DFT results

Task: estimate the PBE result for Co2Ir2C in P4/mmm (remark: another spin order may be lower).
Answer: magnetic moment per formula unit 4.30 μB

Q: What does r²SCAN give for TlAlSiO4 in P63?
A: The magnetic moment per formula unit is 0.00 μB.

Task: estimate the vdW-DF-cx result for Ge5Te4I2 in C2.
Answer: magnetic moment per formula unit 0.00 μB

Q: What does r2SCAN+U give for tetragonal spinel ZnMn2O4?
A: The magnetic moment per formula unit is 0.00 μB.

Task: estimate the r²SCAN result for TaW10Mo3As in P3m1.
Answer: magnetic moment per formula unit 0.00 μB

Q: What does r2SCAN+rVV10 give for TcCl3 in R-3m?
A: The magnetic moment per formula unit is 0.00 μB.

Q: What does r2SCAN+rVV10 give for ScICl4 in C2/c?
A: The magnetic moment per formula unit is 0.00 μB.

Task: estimate the r²SCAN result for tetragonal GeAs.
Answer: magnetic moment per formula unit 0.00 μB

Q: What does PBEsol give for YU3Bi4 in Pm-3m (remark: another spin order may be lower)?
A: The magnetic moment per formula unit is 8.19 μB.

Task: estimate the r²SCAN result for YV2Co2 in I4/mmm.
Answer: magnetic moment per formula unit 0.00 μB

Task: estimate the PBEsol result for Cr3Nb2WN6 in Cmmm (remark: another spin order may be lower).
Answer: magnetic moment per formula unit 6.50 μB

Task: estimate the PBE result for defect chalcopyrite HgIn2Te4 in I-4.
Answer: magnetic moment per formula unit 0.00 μB

Q: What does r2SCAN+U give for LiMnGaF7 in Cc (remark: the magnetic order is undecided)?
A: The magnetic moment per formula unit is 4.0 μB.

Task: estimate the PBE+U result for KCoHfF7 in Cmcm (remark: another spin order may be lower).
Answer: magnetic moment per formula unit 3.0 μB

Task: estimate the r2SCAN+rVV10 result for Chevrel-phase Mo3Te4.
Answer: magnetic moment per formula unit 0.00 μB

Task: estimate the r²SCAN result for Ti2FeIr2CuIn2 in P-4m2.
Answer: magnetic moment per formula unit 0.00 μB